Calculated properties

Sr3CaSiGeO8 in C2, no. 5 by HISS → computed band gap E_g 6.4 eV
Mg2CoIrP2 in Ibam by HSE06 → computed band gap E_g 0.0 eV